Calculated properties

C6H8N10O10 in P-1, +1% equibiaxial strain in (001) by optB88-vdW => calculated smallest valence-to-conduction band gap at the same k-point 2.500 eV
InGa2N3 in I-4m2, +3% [001] uniaxial strain by LDA => calculated smallest valence-to-conduction band gap at the same k-point 0.621 eV
Te2Se, two-dimensional structure by HSE06+D3 => calculated smallest valence-to-conduction band gap at the same k-point 1.495 eV
La2GeMoO8 in I-4, +1.6% biaxial strain in the (001) plane by HSE06 => calculated smallest valence-to-conduction band gap at the same k-point 4.050 eV